cadmium tin sulfide (Cd4SnS5) (I4/mmm, No. 139) by MS0 → volume of the conventional unit cell 425.2 Å³, number of formula units Z 2
trigonal silver dicyanamide (AgC2N3) by r2SCAN+D4 → volume of the conventional unit cell 245.5 Å³, number of atoms in the cell 18
BiMnO3 (bismuth manganite) (Pc, No. 7) by r2SCAN+U → volume of the conventional unit cell (40 atoms) 495.2 Å³
Sr3Cr2O8 (R-3m) by PBE → volume of the conventional unit cell (hexagonal axes) 556.1 Å³, number of atoms in the cell 39
zinc-blende AlP (F-43m) by LDA → volume of the conventional unit cell 160.4 Å³, number of atoms in the cell 8, volume per atom 20.06 Å³
Cs2PtCl4 (cesium tetrachloroplatinate) (P4/mmm, No. 123) by PET-OMAD-S (machine-learned potential) → volume of the conventional unit cell 250.2 Å³, number of atoms in the cell 7, volume per atom 35.75 Å³
InAl2NAs2 (Cm) by PBEsol → volume of the conventional unit cell (Z = 2) 230.4 Å³
intermetallic TaNbMn2 (P4/mmm, No. 123) by r2SCAN → volume of the conventional unit cell 56.64 Å³, number of formula units Z 1
LuH2O2Cl (P21/m) by PET-MAD-S 1.6 (machine-learned potential) → volume of the conventional unit cell (12 atoms) 136.4 Å³
LiZnAs (lithium zinc arsenide) (Cmc21, No. 36) by PBEsol → volume of the conventional unit cell 195.3 Å³, number of atoms in the cell 12
intermetallic Mn3Ni (Pm-3m, No. 221) by PET-OMAD-S (machine-learned potential) → volume of the conventional unit cell 40.77 Å³, number of formula units Z 1
NaInS2 (I41/amd) by PBE → volume of the conventional unit cell 347.5 Å³, number of formula units Z 4, volume per atom 21.72 Å³